DFT results

## SrYPd2In4 [Amm2]
r2SCAN results
stiffness matrix element C44: 22.4 GPa
stiffness matrix element C55: 34.9 GPa
stiffness matrix element C66: 59.3 GPa

## YBi3Te6 [P21/m]
HSE06 results
computed electronic band gap: 1.0 eV

## ScNb2O6 [P21/c]
r2SCAN results
volume magnetization μ_0M: 0.10 T

## BaCa2RhO5 (barium calcium rhodium oxide) [Immm]
r2SCAN results
bulk modulus divided by modulus of rigidity: 1.80
speed of longitudinal sound waves: 6.53 km/s
transverse wave speed c_T: 3.69 km/s
average sound speed v_avg: 4.10 km/s
Debye temperature T_D: 510 K
theoretical minimum κ_L: 1.3 W/m·K

## K2Np2PuSe6 [C2/m]
r2SCAN+rVV10 results
ħω_p: 0.73 eV
√⟨v_F²⟩: 1.67 ×10⁵ m/s
bulk resistivity × electron mean free path: 164 ×10⁻¹⁶ Ω m²
ω_p,min: 0.06 eV
largest principal plasma frequency: 1.14 eV
product of resistivity and electron mean free path along the most favourable axis: 72.3 ×10⁻¹⁶ Ω m²

## K2H6GeO6 [R-3]
PBEsol results
computed smallest direct gap: 4.279 eV

## PtSnO4 (platinum tin oxide) [Cmmm]
HSE06 results
computed smallest direct gap: 1.44 eV
bandgap calculated with spin–orbit coupling (SOC): 1.64 eV
computed min. direct gap (incl. SOC): 1.64 eV

## LiBe2AlS4 [I-42m]
r2SCAN results
electron effective mass m*: 0.43 mₑ

## Ta3NbW2Ag2 [Pmm2], at 3 GPa
HSE12 results
DOS near E_F (about ±0.2 eV): 0.613 states/eV per atom

## Tb3Ni2Ga9 intermetallic [Immm]
r2SCAN results
remark: 4f moments left out
magnetic moment: 0.0 μ_B/atom

## amorphous tantalum niobium hafnium germanium oxide (Ta0.39Nb0.31Hf0.18Ge0.12O2.35)
r2SCAN+rVV10 results
remark: a learned potential made the glass
vibrational specific heat (harmonic, T = 500 K): 0.412 kJ/(kg K)
vibrational specific heat (harmonic, T = 600 K): 0.428 kJ/(kg K)

## Zr6PtSb2 (zirconium platinum antimonide) [P-62m]
HSE06 results
volume: 22 Å^3/atom

## Sr2CeThAs4 (strontium cerium thorium arsenide) [P2/m]
r2SCAN+rVV10 shifted to the HSE06 gap results
refractive index along the a axis at 589 nm: 3.18
n (E ∥ b, λ = 589 nm): 3.26
refractive index along c* at a wavelength of 589 nm: 3.17

## PdAg3Zn4 intermetallic [Pmna]
r2SCAN results
Pd 4d PDOS per atom integrated over occupied states: 9.6
band center ε_4d − E_F of occupied Pd states: -2.92 eV
Ag 4d PDOS per atom integrated over occupied states: 9.9
band center ε_4d − E_F of occupied Ag states: -5.31 eV
Zn 3d PDOS per atom integrated over occupied states: 10
band center ε_3d − E_F of occupied Zn states: -7.75 eV

## LaMg2InSn intermetallic [I4mm]
r2SCAN results
volume: 27 Å^3/atom

## Mg(0001)/single-layer PbI2 junction
r2SCAN+rVV10 results
unrelaxed W_sep: 0.193 J/m^2
interface distance d: 3.67 Å
work function Φ of the contact: 3.91 eV
vacuum level shift on adding the 2D layer: -0.0565 eV

## TbPd2Ge2 [I4/mmm]
r2SCAN results
hyperbolic bandwidth: 0.00 eV
average imaginary part of the interband relative permittivity (800–2500 nm): 25

## BaNi2Bi2 intermetallic [I4/mmm]
r2SCAN results
density: 8.99 g/cm3

## Hf3NbAl2C2 (hafnium niobium aluminum carbide) [P3m1]
PET-MAD-S 1.6 (machine-learned potential) results
lowest optical-branch frequency at the BZ center (negative for an imaginary mode): 61.53 cm⁻¹

## BaNbAsO6 [P312]
r2SCAN results
stiffness matrix element C11: 223 GPa
stiffness matrix element C12: 118 GPa
stiffness matrix element C13: 54.7 GPa
stiffness matrix element C33: 117 GPa
stiffness matrix element C44: 35.6 GPa
stiffness matrix element C15: 19.1 GPa

## Rh(111) (Fm-3m)/ZrO2(111) (Fm-3m) interface
r2SCAN+rVV10 with HSE06 band edges results
remark: this method failed a lab check: a barrier's change between two metals on one substrate
electron injection barrier: 2.07 eV
hole injection barrier: 2.92 eV

## Ba6Co5O15 (barium cobalt oxide) [P1]
r2SCAN+U shifted to the HSE06 gap results
long-wavelength refractive index: 2.25
high-frequency dielectric constant: 5.07
real part of the complex refractive index at 589 nm: 2.40
static electronic birefringence: 0.233
birefringence (λ = 589 nm): 0.322
threshold energy for direct absorption of 1 per micrometer: 2.76 eV

## a-N-Si-W (36 at.% Si and 24 at.% W, balance N)
r2SCAN results
remark: a learned potential made the glass; the alloy has partly unmixed
vibrational specific heat (harmonic, T = 500 K): 0.358 kJ/(kg K)
vibrational specific heat (harmonic, T = 600 K): 0.374 kJ/(kg K)

## RbBa2NpS5 [Immm]
r2SCAN+rVV10 results
modulus of the barium nuclear quadrupole coupling e²Qq/h: 38.8 MHz
highest NQR transition frequency for Ba: 19.6 MHz